Computed values

We ran DFT (r2SCAN) on monoclinic Ca3Ga2N4 [#15] and found that its strongest infrared line is 458 cm-1, its strongest infrared line's intensity is 1873 km/mol, its total infrared intensity is 9269 km/mol and its highest polar longitudinal frequency is 707 cm-1.